We ran r²SCAN on the (110) surface of CrNiB3 [Cmcm] (ending in Cr over Ni) and found that its site-projected magnetic moment of the outermost Cr atoms is 2.75 μB. We ran r²SCAN on yttrium rhodium arsenide (Y$_2$Rh$_{12}$As$_7$) [P$\bar{3}$] and found that its orbital-resolved DOS at E$_F$ for Y 4d (eV⁻¹ per Y atom) is 0.53, its orbital-resolved DOS at E$_F$ for Rh 4d (eV⁻¹ per Rh atom) is 0.85, its orbital-resolved DOS at E$_F$ for As 4s (eV⁻¹ per As atom) is 0.038 and its orbital-resolved DOS at E$_F$ for As 4p (eV⁻¹ per As atom) is 0.28.